First-principles data

[HSE06 + SOC] AlAs/ZnSe on a (110) AlAs substrate: valence band lineup (AlAs measured from ZnSe) = 0.511 eV, theoretical energy gap of AlAs = 1.99 eV, theoretical energy gap of ZnSe = 2.30 eV [observed: the interface of AlAs with ZnSe: valence band offset 0.2 eV (in size, (001) face, Se-rich interface)]
[a dielectric-dependent hybrid + SOC] K0.5Ag0.5Ta0.75Nb0.25O3/Ba0.5Pb0.5TiO3 on SrTiO3(001): valence band lineup (K0.5Ag0.5Ta0.75Nb0.25O3 measured from Ba0.5Pb0.5TiO3) = -0.734 eV, theoretical energy gap of K0.5Ag0.5Ta0.75Nb0.25O3 = 3.162 eV, theoretical energy gap of Ba0.5Pb0.5TiO3 = 2.465 eV
[a dielectric-dependent hybrid + SOC] β-(Al0.625Ga0.375)2O3/β-(Al0.375Ga0.625)2O3 on a (010) β-(Al0.625Ga0.375)2O3 substrate (remark: this method failed a lab check: barrier for holes): valence band lineup (β-(Al0.625Ga0.375)2O3 measured from β-(Al0.375Ga0.625)2O3) = -0.071 eV
[HSE06 + SOC] AlGaN (68.75% Al)/InAlN (12.5% In) on a (10−10) AlN substrate (remark: this method failed a lab check: barrier for holes): valence band lineup (Al0.6875Ga0.3125N measured from In0.125Al0.875N) = 0.046 eV
[a dielectric-dependent hybrid + SOC] PbZr0.5Sn0.5O3/PbZrO3 on a (001) PbZrO3 substrate: valence band lineup (PbZr0.5Sn0.5O3 measured from PbZrO3) = -0.118 eV, theoretical energy gap of PbZr0.5Sn0.5O3 = 3.312 eV, theoretical energy gap of PbZrO3 = 3.495 eV
[a dielectric-dependent hybrid + SOC] Ba0.5Sr0.5Hf0.5Sn0.5O3/SrZrO3 on a (001) SrZrO3 substrate: valence band lineup (Ba0.5Sr0.5Hf0.5Sn0.5O3 measured from SrZrO3) = -0.065 eV, theoretical energy gap of Ba0.5Sr0.5Hf0.5Sn0.5O3 = 6.615 eV, theoretical energy gap of SrZrO3 = 5.925 eV
[a dielectric-dependent hybrid + SOC] β-(Al0.125Ga0.875)2O3/β-Al0.75In0.25GaO3 on a (001) β-(Al0.125Ga0.875)2O3 substrate (remark: this method failed a lab check: barrier for holes): valence band lineup (β-(Al0.125Ga0.875)2O3 measured from β-Al0.75In0.25GaO3) = 0.0486 eV
[HSE06 + SOC] Zn0.875Cd0.125Se0.3125Te0.6875/In0.4375Al0.4375Ga0.125As0.375P0.125Sb0.5 on a (110) ZnTe substrate: valence band lineup (Zn0.875Cd0.125Se0.3125Te0.6875 measured from In0.4375Al0.4375Ga0.125As0.375P0.125Sb0.5) = -0.412 eV, theoretical energy gap of Zn0.875Cd0.125Se0.3125Te0.6875 = 1.566 eV, theoretical energy gap of In0.4375Al0.4375Ga0.125As0.375P0.125Sb0.5 = 0.987 eV
[a dielectric-dependent hybrid + SOC] SrSn0.25Ti0.75O3/AgNb0.25Sb0.75O3 on a (001) AgTaO3 substrate: valence band lineup (SrSn0.25Ti0.75O3 measured from AgNb0.25Sb0.75O3) = -0.480 eV, theoretical energy gap of SrSn0.25Ti0.75O3 = 3.770 eV, theoretical energy gap of AgNb0.25Sb0.75O3 = 2.214 eV
[HSE06 + SOC] Al0.75Ga0.25P0.75Sb0.25/GaAs on a (001) GaAs substrate: valence band lineup (Al0.75Ga0.25P0.75Sb0.25 measured from GaAs) = -0.247 eV, theoretical energy gap of Al0.75Ga0.25P0.75Sb0.25 = 1.529 eV, theoretical energy gap of GaAs = 1.304 eV